With DFT-LDA, we obtain for Rh$_5$PtNi$_4$ [P3m1] an average DOS within approximately ±0.2 eV of the Fermi level of 1.925 states/eV per atom, a spin polarization P close to the Fermi level of -16.46 % and a largest atomic spin magnetic moment of 0.698 μB.

With hybrid DFT (HSE06), we obtain for Ba4 La2 O12 Ru1 Sb1 [C2/m, no. 12] an electronic dielectric constant of 4.37, a n of 2.09, a birefringence Δn of 0.021, an optical reflectivity at photon energies below E$_g$ of 0.124 and an electronic polarizability α$_e$ of 40.2 Å³ per formula unit.